Calculated properties

r2SCAN gives InZn3Sc2 in Fmmm a shear modulus of 55.2 GPa, a Young's modulus of 135 GPa, a Poisson ratio of 0.22, a density of 6.00 g/cm³, a hydrostatic bulk modulus of 80.4 GPa and a universal anisotropy index of 0.24.
r2SCAN gives MgCaBa4 in P4/mmm a shear modulus of 6.7 GPa, a Young's modulus of 16.7 GPa, a Poisson ratio of 0.25, a density of 3.11 g/cm³, a hydrostatic bulk modulus of 10.9 GPa and a universal anisotropy index of 1.6.
r2SCAN gives MgBiO2F in P4mm a shear modulus of 36.1 GPa, a Young's modulus of 91.3 GPa, a Poisson ratio of 0.27, a density of 6.64 g/cm³, a hydrostatic bulk modulus of 49.2 GPa and a universal anisotropy index of 3.1.
r2SCAN predicts that Co5MoTi6 in Immm has a shear modulus of 86 GPa and a Young's modulus of 219 GPa.
r2SCAN predicts that ZrSc3Ge2C2 in P3m1 has a shear modulus of 82.9 GPa, a Young's modulus of 202 GPa, a Poisson ratio of 0.22, a density of 4.94 g/cm³, a hydrostatic bulk modulus of 120 GPa and a universal anisotropy index of 0.02.
r2SCAN predicts that Au2PdMg3Sc3 in P-62m has a shear modulus of 18.1 GPa, a Young's modulus of 50.7 GPa, a Poisson ratio of 0.40, a density of 6.61 g/cm³, a hydrostatic bulk modulus of 85.7 GPa and a universal anisotropy index of 3.8.
r2SCAN gives Ga2Ru4MnGe6 in I4122 a shear modulus of 79 GPa and a Young's modulus of 203 GPa.
r2SCAN gives In6IrBa in P4/mmm a shear modulus of 28.8 GPa, a Young's modulus of 74.7 GPa, a Poisson ratio of 0.29, a density of 8.06 g/cm³, a hydrostatic bulk modulus of 60.6 GPa and a universal anisotropy index of 0.04.
r2SCAN+rVV10 predicts that GaCuTeSe in R3m has a shear modulus of 17.7 GPa, a Young's modulus of 48.4 GPa, a Poisson ratio of 0.37, a density of 5.73 g/cm³, a hydrostatic bulk modulus of 61.1 GPa and a universal anisotropy index of 2.4.
r2SCAN predicts that Y3Zn4Si2 in C2/m has a shear modulus of 54.9 GPa, a Young's modulus of 135 GPa, a Poisson ratio of 0.23, a density of 5.51 g/cm³, a hydrostatic bulk modulus of 80.3 GPa and a universal anisotropy index of 0.82.
r2SCAN gives layered perovskite Ti2Ca3O7 a shear modulus of 78.5 GPa, a Young's modulus of 202 GPa, a Poisson ratio of 0.28, a density of 3.81 g/cm³, a hydrostatic bulk modulus of 155 GPa and a universal anisotropy index of 0.16. Experimentally, it has a density of 3.75 g/cm³ (annealed at 1200 C).
r2SCAN+U predicts that MnTi2NbO8 in Cmmm has a shear modulus of 93.2 GPa, a Young's modulus of 243 GPa, a Poisson ratio of 0.30, a density of 4.74 g/cm³, a hydrostatic bulk modulus of 202 GPa and a universal anisotropy index of 2.0.
r2SCAN predicts that In2Cu4TiMg in P4/mmm has a shear modulus of 45.2 GPa, a Young's modulus of 119 GPa, a Poisson ratio of 0.32, a density of 7.54 g/cm³, a hydrostatic bulk modulus of 107 GPa and a universal anisotropy index of 2.6.
r2SCAN predicts that TaLu3O7 in P-1 has a shear modulus of 89.3 GPa, a Young's modulus of 229 GPa, a Poisson ratio of 0.28, a density of 9.72 g/cm³, a hydrostatic bulk modulus of 170 GPa and a universal anisotropy index of 0.36.
r2SCAN predicts that Al4AgPtY2 in Amm2 has a shear modulus of 63.6 GPa, a Young's modulus of 158 GPa, a Poisson ratio of 0.24, a density of 6.38 g/cm³, a hydrostatic bulk modulus of 99.0 GPa and a universal anisotropy index of 0.48.
r2SCAN+rVV10 gives ThCaBr6 in Pmma a shear modulus of 12.2 GPa, a Young's modulus of 31.7 GPa, a Poisson ratio of 0.30, a density of 5.38 g/cm³, a hydrostatic bulk modulus of 22.1 GPa and a universal anisotropy index of 1.9.